Calculated properties

According to r2SCAN, Pb₂CaFeO₄ [Pmmm, no. 47] (remark: another spin order may be lower) has a magnetic moment per formula unit of 3.80 μB.

At the PBEsol level, Sc₃SbSe₂ [C2/c, no. 15] shows a magnetic moment per formula unit of 0.00 μB.